Computed values

formula & symmetry & theory & remark & result \\
\hline
kesterite-type ZnCu2GeS4 & - & r2SCAN meta-GGA & signs depend on the cell's orientation & piezo constant e14 -0.10 C/m²; piezo constant e15 -0.03 C/m²; piezo constant e31 -0.04 C/m²; piezo constant e36 -0.09 C/m² \\
CaSO4 & #180 & r2SCAN meta-GGA & signs depend on the cell's orientation & piezo constant e14 -0.03 C/m² \\
RuAsO4 & #109 & PBEsol+U & signs depend on the cell's orientation & piezo constant e15 -0.14 C/m²; piezo constant e31 0.04 C/m²; piezo constant e33 -0.08 C/m² \\
Ir2NbScSb2 & #31 & r2SCAN meta-GGA & signs depend on the cell's orientation & piezo constant e15 0.39 C/m²; piezo constant e24 -0.40 C/m²; piezo constant e31 0.44 C/m²; piezo constant e32 -0.33 C/m²; piezo constant e33 0.10 C/m² \\
β-CaB4O7 & - & r2SCAN meta-GGA & signs depend on the cell's orientation & piezo constant e15 -0.69 C/m²; piezo constant e24 -0.52 C/m²; piezo constant e31 -1.07 C/m²; piezo constant e32 -0.80 C/m²; piezo constant e33 -0.66 C/m² \\
chalcopyrite BeSiN2 & - & r2SCAN meta-GGA & signs depend on the cell's orientation & piezo constant e14 -0.11 C/m²; piezo constant e36 -0.08 C/m² \\
BaPdI4O12 & #1 & r2SCAN meta-GGA & signs depend on the cell's orientation & piezo constant e11 -0.32 C/m²; piezo constant e12 -0.44 C/m²; piezo constant e13 -0.55 C/m²; piezo constant e14 0.07 C/m²; piezo constant e15 0.14 C/m²; piezo constant e16 -0.01 C/m² \\
SrAs & P-6m2 & r2SCAN+rVV10 and r2SCAN & signs depend on the cell's orientation & piezo constant e22 -0.18 C/m² \\